Computed values

We ran r2SCAN on tetragonal Bi2 Cu4 Ni12 Pb1 Zn6 (space group P4/mmm) and found that its volume of the conventional unit cell is 343.0 Å³, its number of formula units Z is 1 and its volume per atom is 13.72 Å³. We ran r2SCAN on Ta4VC5 (space group I4/m) and found that its volume of the conventional unit cell (Z = 2) is 216.4 Å³. When rock-salt LaAs (space group Fm-3m) is calculated with MACE-MPA-0 (machine-learned potential), the volume of the conventional unit cell (Z = 4) is 238.7 Å³. We ran r2SCAN on tetragonal potassium orthovanadate (space group I-42m) and found that its volume of the conventional unit cell is 296.2 Å³ and its number of formula units Z is 2. When La5As4Bi (space group I4/mmm) is calculated with r2SCAN, the volume of the conventional unit cell is 624.8 Å³, the number of formula units Z is 2 and the volume per atom is 31.24 Å³. We ran PBEsol on orthorhombic Ga3 La1 Pt1 (space group Fmm2) and found that its volume of the conventional unit cell (Z = 4) is 395.6 Å³. We ran PW91 on orthorhombic ordered Ta0.5Nb0.5P (space group Imm2) and found that its volume of the conventional unit cell (8 atoms) is 128.4 Å³. When tetragonal Al5 As2 P2 Sb1 (space group I-4m2) is calculated with PBE, the volume of the conventional unit cell is 473.4 Å³, the number of formula units Z is 2 and the volume per atom is 23.67 Å³. We ran PET-OMat-S (machine-learned potential) on cubic Ag1 V3 (space group Pm-3m) and found that its volume of the conventional unit cell (Z = 1) is 57.99 Å³ and its volume per atom is 14.50 Å³. We ran r²SCAN+U on AcCrGeO6 (space group P-31c) and found that its volume of the conventional unit cell is 230.6 Å³ and its number of formula units Z is 2. We ran r2SCAN on AgScSbS4 (space group Imma) and found that its volume of the conventional unit cell (28 atoms) is 634.5 Å³ and its volume per atom is 22.66 Å³. When 4H-Ag (space group P63/mmc) is calculated with PET-OMat-S (machine-learned potential), the volume of the conventional unit cell (4 atoms) is 71.32 Å³.